Task: estimate the PBEsol result for double perovskite Cs2AgInF6 (space group Fm-3m, #225).
Answer: volume of the unit cell 732.8 Å³ and number of atoms in the cell 40

Q: What does LDA give for Cd1 Mg1 Se5 Zn3 (space group R3m, #160)?
A: The volume of the unit cell (hexagonal axes, 30 atoms) is 710.4 Å³ and the volume per atom is 23.68 Å³.

Q: What does SCAN give for Mg7 Sn4 Zn1 (space group P-43m, #215)?
A: The volume of the unit cell is 301.1 Å³ and the number of formula units Z is 1.

Q: What does PBE+U give for Cs2 Cu1 F12 V3 (space group C2/m, #12)?
A: The volume of the unit cell is 613.1 Å³ and the number of atoms in the cell is 36.

Task: estimate the r2SCAN result for Al23 Gd1 Ge1 O48 Si5 (space group P1, #1).
Answer: volume of the unit cell (78 atoms) 752.7 Å³

Q: What does r2SCAN give for MgNi4Ga3 (space group R-3m)?
A: The volume of the unit cell (hexagonal axes, 24 atoms) is 293.8 Å³.

Q: What does r²SCAN+rVV10 give for Br2 Co1 Y2 (space group P21/m, #11)?
A: The volume of the unit cell is 271.7 Å³, the number of formula units Z is 2 and the volume per atom is 27.17 Å³.

Q: What does PET-OMAD-S (machine-learned potential) give for Cu1 Ni1 Pd1 Sn1 (space group F-43m, #216)?
A: The volume of the unit cell is 225.6 Å³ and the number of formula units Z is 4.

Task: estimate the r²SCAN+U result for Hg1 O6 V2 (space group C2/m, #12).
Answer: volume of the unit cell (18 atoms) 226.4 Å³

Q: What does LDA give for N1 Ta2 (space group P-3m1, #164)?
A: The volume of the unit cell is 38.79 Å³, the number of atoms in the cell is 3 and the volume per atom is 12.93 Å³.

Q: What does MACE-MPA-0 (machine-learned potential) give for B2 Ba1 Ge1 O6 (space group R-3, #148)?
A: The volume of the unit cell (hexagonal axes) is 363.1 Å³ and the number of formula units Z is 3.

Q: What does PBEsol give for Al4 As4 S1 Zn1 (space group R3m, #160)?
A: The volume of the unit cell (hexagonal axes) is 667.4 Å³, the number of atoms in the cell is 30 and the volume per atom is 22.25 Å³.

Q: What does r2SCAN give for Cu1 K1 S3 Zr1 (space group Cmcm, #63)?
A: The volume of the unit cell is 519.4 Å³ and the number of formula units Z is 4.

Task: estimate the r2SCAN result for L12 Ni3Mn.
Answer: volume of the unit cell 44.79 Å³ and number of atoms in the cell 4

Q: What does r2SCAN give for In2 Ni1 Y1 (space group Cmcm, #63)?
A: The volume of the unit cell is 329.5 Å³ and the number of formula units Z is 4.

Task: estimate the r2SCAN result for In6 O9 Pt1 Si2 (space group Fm-3m, #225).
Answer: volume of the unit cell 987.8 Å³, number of formula units Z 4 and volume per atom 13.72 Å³